DFT results

Q: What does r²SCAN+rVV10 give for GaTl2Cl3 (Immm)?
A: The energy above hull is 132 meV/atom, the cohesive energy is 2.96 eV/atom, the density is 5.33 g/cm³ and the formation energy with spin-orbit coupling is -0.954 eV/atom.

Q: What does r²SCAN+rVV10 give for Hg3PuS2Cl6 (C2/m)?
A: The energy above hull is 70 meV/atom, the cohesive energy is 2.83 eV/atom, the density is 5.74 g/cm³ and the formation energy with spin-orbit coupling is -1.178 eV/atom.